K2Bi2O5 (P1) by r2SCAN meta-GGA -> unit cell volume 175.8 Å³, number of atoms in the cell 9
hexagonal Laves phase Mn2Co3Ge (P63/mmc) by DFT (PBEsol) -> volume of the conventional unit cell (Z = 2) 142.6 Å³
antiferrodistortive SrTiO3 by rigid-ion Morse (force field) (remark: doubtful) -> volume of the conventional unit cell (20 atoms) 241.4 Å³, volume per atom 12.07 Å³
monoclinic Hf4Co3Au (Pm, #6) by HSE06 hybrid DFT -> unit cell volume (Z = 1) 133.5 Å³
TaNbV2O10 (Pm) by DFT (PBEsol) -> unit cell volume (14 atoms) 180.8 Å³
rhombohedral AgBiSe2 by PET-OMat-S (machine-learned potential) -> unit cell volume (hexagonal axes, 12 atoms) 303.0 Å³
CdMnTe2 (R3m) by DFT (PBE) (remark: not the ground state) -> cell volume V (hexagonal axes) 409.0 Å³, number of atoms in the cell 12, volume per atom 34.08 Å³
rhombohedral KBr2 (R-3m, #166) by r2SCAN+D3(BJ)-ATM -> cell volume V (hexagonal axes) 783.4 Å³, number of formula units Z 6, volume per atom 43.52 Å³